Crystal & Space group & Functional & Result \\
\hline
MnF4 & P-1 & r2SCAN+U & conventional cell volume 350.7 Å³; number of formula units Z 6 \\
hexagonal CW & - & DFT (LDA) & cell volume V (Z = 1) 20.25 Å³ \\
cubic LiO$_3$Ta & #204 & DFT-r2SCAN & unit cell volume (Z = 8) 428.8 Å³ \\
trigonal N$_2$NbTa & #164 & PET-OMat-S (machine-learned potential) & unit cell volume 176.3 Å³; number of formula units Z 4 \\
cubic PbPt$_7$ & #225 & DFT-r2SCAN & conventional cell volume (32 atoms) 519.8 Å³ \\
trigonal Al$_2$O$_6$PbZr & #164 & DFT-r2SCAN & volume of the conventional unit cell (10 atoms) 122.1 Å³ \\
monoclinic GeN$_2$OSi & #4 & MS1 & volume of the conventional unit cell (Z = 2) 128.2 Å³; volume per atom 12.82 Å³ \\
trigonal HfO$_6$Zr$_2$ & #162 & DFT-PBEsol & unit-cell volume 111.5 Å³; number of atoms in the cell 9 \\